Formula & Space group & Theory & Cell volume (hexagonal axes, Z = 3) [Å³] \\
\hline
Sr$_2$PdPt intermetallic & R3m & MS0 & 400.3 \\